Computed values

* BeZnTe$_{2}$ [P$\bar{4}$m2, tetragonal]: OFR2 unit cell volume (Z = 1) 100.1 Å³, volume per atom 25.02 Å³
* CsBe2BO3F2 [R32]: r²SCAN+D3(BJ) unit cell volume (hexagonal axes) 361.1 Å³, number of atoms in the cell 27